rock-salt TaC (Fm-3m)
functional: MS-B86bl
cell volume V (Z = 4): 88.62 Å³

Ga2SSe2 (R3m, rhombohedral)
functional: r2SCAN+D3(BJ)
cell volume V (hexagonal axes, 15 atoms): 309.9 Å³
volume per atom: 20.66 Å³

ε-GaTe
functional: PBEsol+D3
cell volume V (8 atoms): 237.2 Å³
volume per atom: 29.65 Å³

rhombohedral perovskite TiHgO3 (R3c, rhombohedral)
functional: r2SCAN
cell volume V (hexagonal axes): 346.2 Å³
number of atoms in the cell: 30

Tl6SI4 (P4/mnc, tetragonal)
functional: optB86b-vdW
cell volume V: 809.2 Å³
number of formula units Z: 2

YRu2SiP (I4mm)
functional: TM
cell volume V (10 atoms): 157.8 Å³

AlCuCaSr (R3m, rhombohedral)
functional: r2SCAN+rVV10
cell volume V (hexagonal axes, 12 atoms): 373.1 Å³

RbGeSi2As3 (Cmc2_1, orthorhombic)
functional: r2SCAN
cell volume V (Z = 4): 754.3 Å³

PbCo2Fe (Fm-3m, cubic)
functional: PBEsol
cell volume V (Z = 4): 217.3 Å³

InAlLa2Ca4O2 (I4/mmm, tetragonal)
functional: AM05
cell volume V: 467.1 Å³
number of formula units Z: 2

Fe5W3 (P4/mmm, tetragonal)
functional: optB88-vdW
cell volume V: 104.0 Å³
number of atoms in the cell: 8

In2Au (Fm-3m, cubic)
functional: vdW-DF2
cell volume V (Z = 4): 358.0 Å³
volume per atom: 29.83 Å³

YLu3Co4 (Cm)
functional: r2SCAN
cell volume V (Z = 2): 301.1 Å³
volume per atom: 18.82 Å³

PbAsO3Br (R-3, rhombohedral)
functional: HSE06+D3
cell volume V (hexagonal axes): 632.5 Å³
number of formula units Z: 6

epsilon-TiH2 (I4/mmm, tetragonal)
functional: CHGNet 0.3.0 (machine-learned potential)
remark: doubtful: it relaxed to a cell whose proportions differ from the given one's by over 8%
cell volume V (6 atoms): 43.11 Å³

Ba3NP (P6_3/mmc, hexagonal)
functional: HSE06
cell volume V: 295.4 Å³
number of formula units Z: 2

CuV3Hf2 (R-3m, rhombohedral)
functional: PET-OMat-S (machine-learned potential)
cell volume V (hexagonal axes): 287.2 Å³
number of atoms in the cell: 18
volume per atom: 15.95 Å³

BiBa (P-62m, hexagonal)
functional: PET-OMat-S (machine-learned potential)
cell volume V (Z = 6): 560.5 Å³

SrLi2K2P2 (R-3m, rhombohedral)
functional: r2SCAN
cell volume V (hexagonal axes, 21 atoms): 624.2 Å³
volume per atom: 29.72 Å³

V2O5 (I2_13, cubic)
functional: r2SCAN+U
cell volume V (Z = 4): 818.7 Å³

TaZr3Hf2N6 (P3m1, trigonal)
functional: AM05
cell volume V: 137.1 Å³
number of atoms in the cell: 12
volume per atom: 11.43 Å³

NiMgO2 (P-6m2, hexagonal)
functional: SevenNet-0 (machine-learned potential)
cell volume V (Z = 1): 46.02 Å³

SrZn2O3 (Cmc21)
functional: r2SCAN
cell volume V: 340.8 Å³
number of atoms in the cell: 24

SnHfS3 (Pnma, orthorhombic)
functional: r2SCAN+rVV10
cell volume V: 473.8 Å³
number of formula units Z: 4
volume per atom: 23.69 Å³